Q: What does r2SCAN give for Mg2PtSr (space group Cmcm, orthorhombic)?
A: The percent change of axes for 1 percent of volume (a) is 0.22, the percent change of axes for 1 percent of volume (b) is 0.51 and the percent change of axes for 1 percent of volume (c) is 0.27.

Task: estimate the r2SCAN result for BeS4Zn3 (space group I-42m, tetragonal).
Answer: percent change of axes for 1 percent of volume (a) 0.33 and percent change of axes for 1 percent of volume (c) 0.33

Task: estimate the r2SCAN+rVV10 result for BaBi2O4 (space group C2/m, monoclinic).
Answer: percent change of axes for 1 percent of volume (a) 0.30, percent change of axes for 1 percent of volume (b) 0.08 and percent change of axes for 1 percent of volume (c) 0.64

Q: What does r2SCAN+rVV10 give for Hg4Te3S (space group P-4m2)?
A: The percent change of axes for 1 percent of volume (a) is 0.31 and the percent change of axes for 1 percent of volume (c) is 0.38.

Q: What does r2SCAN+rVV10 give for AsHgSb (space group R3m, rhombohedral)?
A: The percent change of axes for 1 percent of volume (a) is 0.00 and the percent change of axes for 1 percent of volume (c) is 1.00.

Task: estimate the r2SCAN result for C3Cu2S3 (space group P-1, triclinic).
Answer: percent change of axes for 1 percent of volume (a) 0.71, percent change of axes for 1 percent of volume (b) 0.21 and percent change of axes for 1 percent of volume (c) 0.25

Task: estimate the r2SCAN result for IrLaO6Sr2 (space group R-3, rhombohedral).
Answer: percent change of axes for 1 percent of volume (a) 0.26 and percent change of axes for 1 percent of volume (c) 0.47

Task: estimate the r2SCAN result for Cu4Er3Si4 (space group Immm, orthorhombic).
Answer: percent change of axes for 1 percent of volume (a) 0.31, percent change of axes for 1 percent of volume (b) 0.35 and percent change of axes for 1 percent of volume (c) 0.33

Q: What does r2SCAN give for AgZn2GaSe4 (space group I-42m)?
A: The percent change of axes for 1 percent of volume (a) is 0.32 and the percent change of axes for 1 percent of volume (c) is 0.35.

Q: What does r2SCAN give for BaRh(PO4)2 (space group C2/m)?
A: The percent change of axes for 1 percent of volume (a) is 0.52, the percent change of axes for 1 percent of volume (b) is 0.05 and the percent change of axes for 1 percent of volume (c) is 0.39.